{"formula": "ordered BaCu2Sn0.5Ge1.5", "sg": "P-4m2", "xc": "r2SCAN", "hyperbolic spectral bandwidth Δ(ħω) [eV]": 0.00, "average interband dielectric loss factor ε″ over the 800–2500 nm band": 23}
{"formula": "GaIn2Rh2", "sg": "Immm", "xc": "r2SCAN", "hyperbolic spectral bandwidth Δ(ħω) [eV]": 0.00, "average interband dielectric loss factor ε″ over the 800–2500 nm band": 17}
{"formula": "In7Mg2", "sg": "P-31m", "xc": "r2SCAN", "hyperbolic spectral bandwidth Δ(ħω) [eV]": 0.00, "average interband dielectric loss factor ε″ over the 800–2500 nm band": 85}
{"formula": "InIr2Y6", "sg": "Immm", "xc": "r2SCAN", "hyperbolic spectral bandwidth Δ(ħω) [eV]": 0.00, "average interband dielectric loss factor ε″ over the 800–2500 nm band": 35}
{"formula": "AlGa2Ni4Sc", "sg": "R-3m", "xc": "r2SCAN", "hyperbolic spectral bandwidth Δ(ħω) [eV]": 0.00, "average interband dielectric loss factor ε″ over the 800–2500 nm band": 17}
{"formula": "SrCuSb2", "sg": "P4/nmm", "xc": "r²SCAN+rVV10", "hyperbolic spectral bandwidth Δ(ħω) [eV]": 0.67, "average interband dielectric loss factor ε″ over the 800–2500 nm band": 16}
{"formula": "Ga2Ag2Mg", "sg": "C2/m", "xc": "r2SCAN", "hyperbolic spectral bandwidth Δ(ħω) [eV]": 0.00, "average interband dielectric loss factor ε″ over the 800–2500 nm band": 51}
{"formula": "ScZrPt2Zn2", "sg": "P-3m1", "xc": "r2SCAN", "hyperbolic spectral bandwidth Δ(ħω) [eV]": 0.00, "average interband dielectric loss factor ε″ over the 800–2500 nm band": 42}